Compound	Space group	Functional	Compression modulus [GPa]
LaRhGa6	P4/mmm	DFT-r2SCAN	94